Computed values

At the SG4 level, Cd2Si2PAs3 [C2] shows a volume of the unit cell of 365.5 Å³ and a number of formula units Z of 2.
According to GGA-PBEsol, BaZrPb2Se7 [Imma] has a conventional cell volume (44 atoms) of 1336 Å³.
According to HSE, Mg2Cd2SSe3 [P3m1] has a volume of the unit cell of 213.8 Å³ and a number of atoms in the cell of 8.
According to GGA-PBEsol, Zr3Si3P8 [P-6] has a volume of the conventional unit cell (Z = 1) of 261.9 Å³ and a volume per atom of 18.71 Å³.
At the GGA-PBEsol level, PbSiC2 [P3m1] shows a conventional cell volume (4 atoms) of 55.77 Å³ and a volume per atom of 13.94 Å³.
At the GGA-PBEsol level, Cd6TeS2Se3 [C2] shows a cell volume V (Z = 2) of 670.0 Å³.
According to HSE, Sr2Sc2O5 [C2/m] has a unit cell volume of 266.6 Å³, a number of formula units Z of 2 and a volume per atom of 14.81 Å³.
At the rev-vdW-DF2 level, PbZnS2 [P3m1] shows a unit cell volume of 186.2 Å³ and a number of atoms in the cell of 8.
At the N12 level, ordered Cd0.8Zn0.2Se [I-4m2] shows a unit cell volume (20 atoms) of 543.8 Å³.
According to PBEsol+D3(BJ), NaMgHBr2 [Pmmm] has a volume of the unit cell (Z = 1) of 101.0 Å³.
At the MACE-MPA-0 (machine-learned potential) level, Sc2RuBiO6 [R3] shows a unit cell volume (hexagonal axes, Z = 3) of 385.6 Å³.
At the r²SCAN level, AgCuSn [Pmc21] shows a volume of the conventional unit cell (Z = 2) of 111.5 Å³.
According to MS2, NbAu [P4/mmm] has a volume of the unit cell of 34.27 Å³ and a number of atoms in the cell of 2.
According to GGA-PBEsol, NbCuZn [Cmcm] has a unit cell volume of 170.5 Å³ and a number of formula units Z of 4.
At the r²SCAN level, NpSn2Ge [P4/mmm] shows a cell volume V (4 atoms) of 94.04 Å³.
At the GGA-PBE level, Li3AuB4C4 [P2/m] shows a cell volume (Z = 1) of 104.2 Å³.
According to r²SCAN, CsGaO2 [Imma] has a conventional cell volume of 1686 Å³ and a number of formula units Z of 20.
According to PET-MAD-S 1.6 (machine-learned potential), NaLiCa2AsP [Pm] has a cell volume V (12 atoms) of 302.0 Å³ and a volume per atom of 25.16 Å³.
At the GGA-PBEsol level, CoAuAgIn [F-43m] (remark: not the ground state) shows a unit cell volume (Z = 4) of 256.5 Å³.
At the r²SCAN level, Sc2Mn3Be [Pmma] shows a cell volume (Z = 2) of 190.9 Å³ and a volume per atom of 15.91 Å³.
According to r²SCAN, NaPd2O4 [Pm] has a unit cell volume (14 atoms) of 184.2 Å³.
At the PBE0 level, ferberite (iron tungstate) [P2/c] shows a unit cell volume (Z = 2) of 135.1 Å³ and a volume per atom of 11.26 Å³.
According to Stillinger-Weber (force field), Cd3Hg3SSe5 [Cm] has a volume of the unit cell of 657.9 Å³, a number of atoms in the cell of 24 and a volume per atom of 27.41 Å³.
According to TPSS, HfTiGe2 [R-3m] has a cell volume V (hexagonal axes) of 221.5 Å³, a number of atoms in the cell of 12 and a volume per atom of 18.46 Å³.
At the r2SCAN+rVV10 level, SrMg2Sb2 [P-3m1] shows a cell volume V (5 atoms) of 150.1 Å³.
According to PET-OMat-S (machine-learned potential), Ni2Cu3 [R-3m] has a unit-cell volume (hexagonal axes, Z = 3) of 169.1 Å³ and a volume per atom of 11.27 Å³.
According to vdW-DF3-opt1, Hf2MoSe3Te3 [P3m1] has a unit cell volume (Z = 1) of 225.9 Å³.
At the rVV10 level, C9H10N2 [P21] shows a unit cell volume (Z = 2) of 376.0 Å³.
At the vdW-DF-cx level, pilsenite (Bi4Te3) [R-3m] shows a conventional cell volume (hexagonal axes, 21 atoms) of 710.2 Å³.
At the PET-MAD-S 1.6 (machine-learned potential) level, LiC [Immm] shows a conventional cell volume (Z = 4) of 94.05 Å³.
At the GGA-PBEsol level, AuAl3 [I4/mmm] shows a unit-cell volume of 129.5 Å³, a number of atoms in the cell of 8 and a volume per atom of 16.18 Å³.
At the GGA-PBE level, Ag2Au2TeSe [Amm2] shows a unit cell volume of 315.1 Å³, a number of atoms in the cell of 12 and a volume per atom of 26.26 Å³.